{"formula": "GdY2Mg3Ru2Pt", "sg": "Amm2", "xc": "DFT-r2SCAN", "modulus of the Gd atomic spin moment with SO coupling [μ_B]": 7.08, "modulus of the Ru atomic spin moment with SO coupling [μ_B]": 0.15}
{"formula": "I4/mmm barium orthostannate (001) with an Ima2 barium indate (100) overlayer", "xc": "r²SCAN+rVV10", "shortest interatomic distance across the interface [angstrom]": 2.13}
{"formula": "Y2Nb3VGe4", "sg": "C222, no. 21", "xc": "DFT-r2SCAN", "V/N [Å³/atom]": 19.0}
{"formula": "Nb4Ru", "sg": "C2/m, no. 12", "xc": "DFT-r2SCAN", "perceptual lightness L*": 84, "a*": 0.00, "colour coordinate b*": 5, "CIELAB chroma": 5}
{"formula": "ZrHg2In", "sg": "P4/mmm, no. 123", "xc": "DFT-r2SCAN", "avg. Im ε_inter for λ from 800 to 2500 nm": 21}
{"formula": "La2Te3 (lanthanum(III) telluride)", "sg": "R-3c, no. 167", "xc": "DFT (LDA)", "calculated bandgap energy [eV]": 1.60, "lab value": "La2Te3 (I-43d): band gap = 1.4 eV"}
{"formula": "MgBeH4", "sg": "I41/amd, no. 141", "xc": "r²SCAN+rVV10", "magnetization M [μB/atom]": 0.00}
{"formula": "tetradymite-type Sb2Te2Se", "sg": "R-3m", "xc": "DFT-r2SCAN", "electronic part of the relative permittivity at the r²SCAN level": 28.36}
{"formula": "MgTiIrAl", "sg": "F-43m", "case": "Tl substituting for Al, 25% Tl", "xc": "DFT-HSE06", "calculated largest Eg near the Fermi energy [eV]": 1.366, "calculated E_LUMO − E_HOMO [eV]": 1.366}
{"formula": "monolayer SnSe on Y(0001)", "xc": "r²SCAN+rVV10", "remark": "the sheet didn't stay whole", "unrelaxed separation energy per unit area [J/m^2]": 3.70, "work function Φ of the contact [eV]": 3.29, "shift of the vacuum level caused by the 2D overlayer [eV]": 1.18}
{"formula": "PdAuZn", "sg": "I4mm", "case": "+2.25% biaxial strain in the (001) plane, other dimensions held", "xc": "DFT-PBEsol", "minimum optical phonon frequency ω_min at the Γ point (imaginary modes negative) [cm⁻¹]": 86.88}
{"formula": "Cu3Pt6SiB3S14", "sg": "P2221, no. 17", "xc": "DFT-PBEsol", "shear modulus μ [GPa]": 43, "modulus of elasticity [GPa]": 114}
{"formula": "In3Ga2As2Sb3", "sg": "R3m, no. 160", "xc": "DFT-PBEsol", "minimum optical phonon frequency ω_min at the Γ point (imaginary modes negative) [cm⁻¹]": 27.19}
{"formula": "Si (silicon)", "sg": "I-43m, no. 217", "xc": "DFT-r2SCAN", "frequency of the strongest IR mode [cm⁻¹]": 356, "IR intensity of the most intense mode [km/mol]": 5.92, "total IR intensity [km/mol]": 14.8, "max. polar LO freq. [cm⁻¹]": 517, "lab value": "Si (Fd-3m): zone-centre LO phonon = 15.5 THz (degenerate LO and TO at zone centre)"}
{"formula": "SbAsTeSe2", "sg": "R3m, no. 160", "case": "F replacing Te (F_Te)", "xc": "r²SCAN+rVV10 with HSE06 band edges", "remark": "further charges may be stable", "(1+/1-) charge transition level above the VBM [eV]": 0.48, "(1+/1-) charge transition level below the CBM [eV]": 0.01}
{"formula": "Zr4RhAg", "sg": "P4/mmm, no. 123", "xc": "DFT-r2SCAN", "shear modulus μ [GPa]": 47, "modulus of elasticity [GPa]": 125}
{"formula": "Ba3Si2B6O16", "sg": "P-1", "case": "Si on B's site, site 2i at 0.32 0.76 0.3", "xc": "r²SCAN with HSE06 band edges", "(1+/1-) charge transition level above the VBM [eV]": 5.28, "(1+/1-) charge transition level below the CBM [eV]": 2.09, "(1-/2-) charge transition level above the VBM [eV]": 6.75, "(1-/2-) charge transition level below the CBM [eV]": 0.62, "(2-/3-) charge transition level above the VBM [eV]": 7.01, "(2-/3-) charge transition level below the CBM [eV]": 0.36}
{"formula": "RaFe2Se3", "sg": "Pm, no. 6", "xc": "r²SCAN+rVV10", "V/N [Å³/atom]": 25.5}
{"formula": "Ti3V", "sg": "Cmcm, no. 63", "xc": "DFT-r2SCAN", "magnetization M [μB/atom]": 0.00}
{"formula": "Sc2GaN3", "sg": "I4/mmm, no. 139", "case": "(001) in-plane biaxial strain of +2%, no out-of-plane cell relaxation", "xc": "DFT-r2SCAN", "calculated direct band gap [eV]": 0.954}
{"formula": "Sr2PtAl", "sg": "R3m", "case": "(0001) surface", "xc": "r²SCAN+rVV10", "surface energy σ [J/m^2]": 0.35}
{"formula": "CuAu-type InGaP2", "case": "antisite P on the Ga sublattice (P_Ga)", "xc": "r²SCAN with HSE06 band edges", "(2+/1+) charge transition level above the VBM [eV]": 0.81, "(2+/1+) charge transition level below the CBM [eV]": 0.94, "(1+/0) charge transition level above the VBM [eV]": 1.02, "(1+/0) charge transition level below the CBM [eV]": 0.73, "(0/1-) charge transition level above the VBM [eV]": 1.68, "(0/1-) charge transition level below the CBM [eV]": 0.07}
{"formula": "Ta2Si3C4Ge", "sg": "R3m, no. 160", "case": "under 6 GPa pressure", "xc": "PET-OMat-S (machine-learned potential)", "minimum optical phonon frequency ω_min at the Γ point (imaginary modes negative) [cm⁻¹]": 38.14}
{"formula": "La2AuP2O", "sg": "C2/m, no. 12", "xc": "DFT-r2SCAN", "Fermi-level density of states g(EF) in the presence of SOC [per eV per atom]": 0.02}
{"formula": "CuMg2AlSe4", "sg": "I-42m", "case": "F on Se's site, in the growth that favours it most", "xc": "r²SCAN with HSE06 band edges", "ΔEf(q = +1) with the Fermi energy at the VBM [eV]": 0.54, "ΔEf(q = -1) with the Fermi energy at the VBM [eV]": 4.76}
{"formula": "RbCaH2F", "sg": "P4/mmm, no. 123", "xc": "r²SCAN+SOC", "spin splitting ΔEVB [meV]": 0.00, "k-linear spin-splitting coefficient of the valence band [eV Å]": 0.00, "magnitude of the conduction-band spin splitting [meV]": 0.00, "conduction band spin splitting parameter αc [eV Å]": 0.00}
{"formula": "Ho2NiB4O10", "sg": "P21/c, no. 14", "case": "temperature: 600 K", "xc": "r²SCAN+U", "a-axis κph within one 100 nm crystallite [W/mK]": 3.5, "κL along b in a single 100 nm grain [W/mK]": 3.6, "intragrain lattice thermal conductivity along c for a grain size of 100 nm [W/mK]": 4.6}
{"formula": "La2Co2In", "sg": "Cmmm, no. 65", "xc": "DFT-r2SCAN", "remark": "metallic, and in good metals electrons carry most of the heat", "Pugh's ductility index (B/G)": 2.09, "speed of longitudinal sound waves [km s⁻¹]": 3.67, "vt [km s⁻¹]": 1.98, "mean acoustic wave velocity [km s⁻¹]": 2.21, "characteristic Debye temperature Θ [K]": 228, "minimum phonon thermal conductivity [W/mK]": 0.51}
{"formula": "BiCdO2F", "sg": "P21/m, no. 11", "xc": "r²SCAN+rVV10 shifted to the HSE06 gap", "direct absorption onset at α = 1 μm⁻¹ [eV]": 3.96, "calculated offset of the absorption onset above the band gap [eV]": 0.09, "direct absorption onset at α = 10 μm⁻¹ [eV]": 4.59, "coefficient of direct absorption for 589 nm light [per μm]": 0.00, "ideal PCE at 0.5 μm absorber thickness (direct transitions only) [%]": 0.0}
{"formula": "Ce2FeIr3Si4", "sg": "P-4m2, no. 115", "xc": "DFT-r2SCAN", "average volume of cerium atoms by Bader partitioning [Å^3]": 18.8, "average volume of iron atoms by Bader partitioning [Å^3]": 13.1, "average volume of iridium atoms by Bader partitioning [Å^3]": 21.6, "average volume of silicon atoms by Bader partitioning [Å^3]": 12.9}
{"formula": "CdGa4Sb4Se", "sg": "R3m, no. 160", "case": "Tb replacing Cd (Tb_Cd)", "xc": "r²SCAN+rVV10 with HSE06 band edges", "remark": "4f levels left out", "(1+/0) charge transition level above the VBM [eV]": 0.79, "(1+/0) charge transition level below the CBM [eV]": 0.01}
{"formula": "half-Heusler HfCoAs(110) slab", "xc": "DFT-r2SCAN", "remark": "on (110), next to As, Co and Hf", "E_ads(dissociated N2, adjacent fragments, r2SCAN) [eV]": -1.48}